Computed values

formula, space group, case, method, remark, result
Ti2Rh, I4/mmm, -3.6% biaxial strain in the (001) plane, HSE, -, ⟨vF⟩ 5.748 10⁵ m/s; strain energy 40.93 meV per atom; mean in-plane normal stress in the tension-positive convention -12.23 GPa
indium monotelluride, Pm-3m, -, HSE, -, ⟨vF⟩ 8.263 10⁵ m/s
Pt2CuGa, P4/mmm, -, HSE, doubtful, ⟨vF⟩ 6.516 10⁵ m/s